Calculated properties

silicon ditelluride in P2<sub>1</sub>/c, monoclinic by rVV10 -> volume of the conventional unit cell (12 atoms) 405.8 Å³, volume per atom 33.82 Å³
Ga<sub>3</sub>AlPAs<sub>3</sub> in R3m, rhombohedral by PET-OMAD-S (machine-learned potential) -> volume of the conventional unit cell (hexagonal axes) 530.3 Å³, number of formula units Z 3
Ba2LiAg3Sn4 in P-4m2 by SCAN -> volume of the conventional unit cell 263.2 Å³, number of atoms in the cell 10
MgLa<sub>3</sub>O in Pmmm, orthorhombic by SevenNet-0 (machine-learned potential) -> volume of the conventional unit cell (5 atoms) 136.3 Å³, volume per atom 27.25 Å³
hcp niobium by CHGNet 0.3.0 (machine-learned potential) (remark: doubtful: it relaxed to a cell whose proportions differ from the given one's by over 8%) -> volume of the conventional unit cell 37.87 Å³, number of atoms in the cell 2
neodymium oxyselenide in P-3m1, trigonal by PET-OMat-S (machine-learned potential) -> volume of the conventional unit cell (Z = 1) 98.73 Å³
CuNO3 in Cc by r2SCAN+U+rVV10 -> volume of the conventional unit cell (Z = 4) 231.6 Å³
Y2Ge in P-62m by GGA-PBEsol -> volume of the conventional unit cell 222.0 Å³, number of atoms in the cell 9
ScCu<sub>4</sub>Ga in F-43m, cubic by LDA -> volume of the conventional unit cell 311.1 Å³, number of atoms in the cell 24
nitratine (sodium nitrate) by GGA-PBEsol -> volume of the conventional unit cell (hexagonal axes, Z = 6) 374.1 Å³
IrAsTe in Pmn2<sub>1</sub>, orthorhombic by SCAN0 -> volume of the conventional unit cell (6 atoms) 118.4 Å³
CdV2O6 in C2/m by r2SCAN+U -> volume of the conventional unit cell (Z = 2) 245.2 Å³